With r2SCAN with HSE06 band edges, we obtain for the Mg$_{Na}$ defect in natrotantite (Na$_2$Ta$_4$O$_{11}$) (under the most favorable growth conditions for the defect) (remark: further charges may be stable) a formation energy with Fermi level at valence band top (charge +1) of -3.02 eV. With r2SCAN+rVV10 with HSE06 band edges, we obtain for Se vacancy in Ge4Te3Se in R3m (in the growth that favours it most) a formation energy with Fermi level at valence band top (charge +2) of 1.36 eV, a formation energy with Fermi level at valence band top (charge +1) of 1.42 eV and a formation energy with Fermi level at valence band top (charge 0) of 1.35 eV. With r2SCAN with HSE06 band edges, we obtain for the V$_{Ba}$ defect in rock salt BaO in Fm$\bar{3}$m, No. 225 (under the most favorable growth conditions for the defect) a formation energy with Fermi level at valence band top (charge 0) of 2.86 eV, a formation energy with Fermi level at valence band top (charge -1) of 3.14 eV and a formation energy with Fermi level at valence band top (charge -2) of 3.90 eV. Calculations on the Si$_{i}$ defect in 24R-SiC in R3m, No. 160 (under the most favorable growth conditions for the defect) with r2SCAN with HSE06 band edges (remark: further charges may be stable) yield a formation energy with Fermi level at valence band top (charge +4) of 2.71 eV, a formation energy with Fermi level at valence band top (charge +3) of 4.01 eV, a formation energy with Fermi level at valence band top (charge +2) of 4.95 eV and a formation energy with Fermi level at valence band top (charge +1) of 7.39 eV. Calculations on the Al$_{Mg}$ defect in Mg6 S5 Se1 in C2/m, No. 12 (8j site at (0.24, 0.33, 0.75), most favorable growth conditions for the defect) with r2SCAN with HSE06 band edges yield a formation energy with Fermi level at valence band top (charge +1) of -1.75 eV, a formation energy with Fermi level at valence band top (charge 0) of 1.51 eV and a formation energy with Fermi level at valence band top (charge -1) of 4.89 eV. With r2SCAN with HSE06 band edges, we obtain for the H$_{i}$ defect in Mg1 N5 O2 P3 Sr1 in P2$_1$/c, No. 14 (under the most favorable growth conditions for the defect) a formation energy with Fermi level at valence band top (charge +1) of -0.72 eV, a formation energy with Fermi level at valence band top (charge 0) of 3.38 eV and a formation energy with Fermi level at valence band top (charge -1) of 5.55 eV. Calculations on the V$_{S}$ defect in Hf1 S3 in Cmcm, No. 63 (8g site at (0.2, 0.91, 0.25), under growth conditions most favorable to the defect) with r2SCAN+rVV10 with HSE06 band edges yield a formation energy with Fermi level at valence band top (charge 0) of 0.32 eV, a formation energy with Fermi level at valence band top (charge -1) of 2.23 eV and a formation energy with Fermi level at valence band top (charge -2) of 3.53 eV. Calculations on the F$_{Se}$ defect in ordered Cd$_{0.5}$Zn$_{0.5}$Se in P$\bar{4}$m2, No. 115 (under the most favorable growth conditions for the defect) with r2SCAN+rVV10 with HSE06 band edges yield a formation energy with Fermi level at valence band top (charge +1) of 0.16 eV, a formation energy with Fermi level at valence band top (charge 0) of 1.71 eV and a formation energy with Fermi level at valence band top (charge -1) of 2.93 eV. With r2SCAN+rVV10 with HSE06 band edges, we obtain for the H$_{i}$ defect in As3 Mg2 P1 Sn2 in C2, No. 5 (under the most favorable growth conditions for the defect) a formation energy with Fermi level at valence band top (charge +1) of 0.60 eV and a formation energy with Fermi level at valence band top (charge -1) of 2.87 eV. With r2SCAN with HSE06 band edges, we obtain for the V$_{Be}$ defect in As4 Be1 Ge2 Zn1 in I$\bar{4}$2m, No. 121 (under the most favorable growth conditions for the defect) (remark: further charges may be stable) a formation energy with Fermi level at valence band top (charge 0) of 1.80 eV and a formation energy with Fermi level at valence band top (charge -1) of 1.96 eV. Calculations on the Mg$_{Al}$ defect in huntite-type YAl$_3$(BO$_3$)$_4$ (under the most favorable growth conditions for the defect) with r2SCAN with HSE06 band edges (remark: further charges may be stable) yield a formation energy with Fermi level at valence band top (charge 0) of 1.63 eV and a formation energy with Fermi level at valence band top (charge -1) of 3.38 eV. With r2SCAN with HSE06 band edges, we obtain for interstitial H in Al17O21N3 in P1 (in the growth that favours it most) (remark: further charges may be stable) a formation energy with Fermi level at valence band top (charge +1) of -1.73 eV and a formation energy with Fermi level at valence band top (charge -1) of 6.41 eV. Calculations on the K$_{Ba}$ defect in Al4 Ba1 O7 in Pmn2$_1$, No. 31 (under the most favorable growth conditions for the defect) with r2SCAN with HSE06 band edges (remark: further charges may be stable) yield a formation energy with Fermi level at valence band top (charge 0) of 1.56 eV and a formation energy with Fermi level at valence band top (charge -1) of 3.27 eV. With r2SCAN with HSE06 band edges, we obtain for the C$_{N}$ defect in Ca3 Hf1 N6 Zr2 in C2/m, No. 12 (Wyckoff position 4i (0.17, 0, 0.06), at the chemical potential limit that most favours the defect) (remark: further charges may be stable) a formation energy with Fermi level at valence band top (charge +3) of 1.47 eV, a formation energy with Fermi level at valence band top (charge +2) of 2.32 eV, a formation energy with Fermi level at valence band top (charge 0) of 1.91 eV and a formation energy with Fermi level at valence band top (charge -1) of 2.51 eV. With r2SCAN with HSE06 band edges, we obtain for the Si$_{B}$ defect in B6 Br1 Cs3 H12 Se4 in P6$_3$mc, No. 186 (6c site at fractional coordinates (0.44, 0.56, 0.67), chemical potentials from the compound's predicted decomposition products) a formation energy with Fermi level at valence band top (charge +1) of -0.04 eV, a formation energy with Fermi level at valence band top (charge 0) of 3.25 eV and a formation energy with Fermi level at valence band top (charge -1) of 6.26 eV. Calculations on the Cl$_{O}$ defect in Ag1 In1 O8 S2 in C2/m, No. 12 (Wyckoff position 4i (0.27, 0, 0.11), at the chemical potential limit that most favours the defect) with r2SCAN with HSE06 band edges yield a formation energy with Fermi level at valence band top (charge +1) of 0.27 eV and a formation energy with Fermi level at valence band top (charge -1) of 4.44 eV. Calculations on the V$_{Ga}$ defect in Ag1 Ga1 P2 Se6 in P$\bar{3}$1c, No. 163 (under the most favorable growth conditions for the defect) with r2SCAN+rVV10 with HSE06 band edges (remark: further charges may be stable) yield a formation energy with Fermi level at valence band top (charge -2) of 2.21 eV. With r2SCAN with HSE06 band edges, we obtain for the N$_{Se}$ defect in Cu3 Nb1 S2 Se2 in Cmm2, No. 35 (under the most favorable growth conditions for the defect) (remark: further charges may be stable) a formation energy with Fermi level at valence band top (charge 0) of 3.42 eV and a formation energy with Fermi level at valence band top (charge -1) of 3.74 eV. Calculations on Zr on Ba's site in Ba3Zr2O7 in I4/mmm (site 4e at 0 0 0.19, in the growth that favours it most) with r2SCAN with HSE06 band edges (remark: further charges may be stable) yield a formation energy with Fermi level at valence band top (charge +2) of -5.02 eV and a formation energy with Fermi level at valence band top (charge +1) of -0.92 eV. With r2SCAN with HSE06 band edges, we obtain for the N$_{S}$ defect in Ho3 S6 Tb1 in P2$_1$/m, No. 11 (2e (0.4, 0.25, 0.56), under optimal growth conditions for forming this defect) (remark: further charges may be stable) a formation energy with Fermi level at valence band top (charge +1) of 2.79 eV, a formation energy with Fermi level at valence band top (charge 0) of 1.99 eV and a formation energy with Fermi level at valence band top (charge -1) of 2.28 eV. With r2SCAN with HSE06 band edges, we obtain for the O$_{i}$ defect in O4 Sr1 Te1 in Pbcn, No. 60 (under the most favorable growth conditions for the defect) (remark: further charges may be stable) a formation energy with Fermi level at valence band top (charge 0) of 2.71 eV, a formation energy with Fermi level at valence band top (charge -1) of 5.55 eV and a formation energy with Fermi level at valence band top (charge -2) of 8.74 eV. With r2SCAN+rVV10 with HSE06 band edges, we obtain for the V$_{Hg}$ defect in As4 Hg1 Mg1 Sn2 in I$\bar{4}$, No. 82 (under the most favorable growth conditions for the defect) (remark: further charges may be stable) a formation energy with Fermi level at valence band top (charge 0) of 2.04 eV and a formation energy with Fermi level at valence band top (charge -2) of 2.36 eV. With r2SCAN with HSE06 band edges, we obtain for the S$_{As}$ defect in As2 Ca1 Ga2 in P6$_3$/mmc, No. 194 (under the most favorable growth conditions for the defect) a formation energy with Fermi level at valence band top (charge +1) of 1.86 eV. With r2SCAN+rVV10 with HSE06 band edges, we obtain for Mg on Cu's site in AgCuAl2Te4 in I-4 (in the growth that favours it most) a formation energy with Fermi level at valence band top (charge +1) of -0.37 eV and a formation energy with Fermi level at valence band top (charge -1) of 3.43 eV. With r2SCAN with HSE06 band edges, we obtain for the V$_{Ge}$ defect in Cd1 Cu2 Ge1 S1 Se3 in Cm, No. 8 (under the most favorable growth conditions for the defect) a formation energy with Fermi level at valence band top (charge +2) of 2.55 eV, a formation energy with Fermi level at valence band top (charge +1) of 3.00 eV, a formation energy with Fermi level at valence band top (charge -2) of 4.97 eV, a formation energy with Fermi level at valence band top (charge -3) of 6.30 eV and a formation energy with Fermi level at valence band top (charge -4) of 7.43 eV. With r2SCAN+rVV10 with HSE06 band edges, we obtain for the Te$_{Zn}$ defect in ordered ZnTe$_{0.5}$Se$_{0.5}$ in R3m, No. 160 (Wyckoff position 3a at (0, 0, 0), chemical potentials most favourable to the defect) a formation energy with Fermi level at valence band top (charge +2) of 1.59 eV, a formation energy with Fermi level at valence band top (charge +1) of 1.81 eV, a formation energy with Fermi level at valence band top (charge 0) of 2.42 eV, a formation energy with Fermi level at valence band top (charge -1) of 3.41 eV and a formation energy with Fermi level at valence band top (charge -2) of 4.55 eV. With r2SCAN with HSE06 band edges, we obtain for the V$_{Sm}$ defect in O2 Rb1 Sm1 in R$\bar{3}$m, No. 166 (under the most favorable growth conditions for the defect) a formation energy with Fermi level at valence band top (charge +1) of 3.98 eV, a formation energy with Fermi level at valence band top (charge 0) of 4.76 eV, a formation energy with Fermi level at valence band top (charge -2) of 6.84 eV and a formation energy with Fermi level at valence band top (charge -3) of 8.73 eV. Calculations on the N$_{Si}$ defect in O1 Si1 Sr3 in Pnma, No. 62 (under the most favorable growth conditions for the defect) with r2SCAN+rVV10 with HSE06 band edges yield a formation energy with Fermi level at valence band top (charge +1) of 1.73 eV, a formation energy with Fermi level at valence band top (charge 0) of 2.10 eV and a formation energy with Fermi level at valence band top (charge -1) of 2.87 eV. Calculations on the Fe$_{Mg}$ defect in ordered Mg$_{0.5}$Cd$_{0.5}$O in Cm, No. 8 (Wyckoff position 2a at (0.26, 0, 0.76), chemical potentials most favourable to the defect) with r2SCAN with HSE06 band edges (remark: further charges may be stable; Its formation energy is below zero at every Fermi level, so either the crystal takes up this defect in bulk, or a competing phase that would limit it isn't listed) yield a formation energy with Fermi level at valence band top (charge +2) of -2.60 eV and a formation energy with Fermi level at valence band top (charge +1) of -2.56 eV. With r2SCAN with HSE06 band edges, we obtain for the Cl$_{O}$ defect in Na1 O8 Ta3 in Ibam, No. 72 (8j site at (0.01, 0.83, 0), most favorable growth conditions for the defect) (remark: further charges may be stable) a formation energy with Fermi level at valence band top (charge +1) of -2.12 eV. With r2SCAN+rVV10 with HSE06 band edges, we obtain for the H$_{i}$ defect in Bi1 Se3 Si1 in R$\bar{3}$, No. 148 (under the most favorable growth conditions for the defect) a formation energy with Fermi level at valence band top (charge +1) of 1.12 eV, a formation energy with Fermi level at valence band top (charge 0) of 2.08 eV and a formation energy with Fermi level at valence band top (charge -1) of 2.19 eV. With r2SCAN+rVV10 with HSE06 band edges, we obtain for the S$_{N}$ defect in Br1 N1 Th1 in P4/nmm, No. 129 (under the most favorable growth conditions for the defect) a formation energy with Fermi level at valence band top (charge +1) of -0.89 eV and a formation energy with Fermi level at valence band top (charge 0) of 2.71 eV.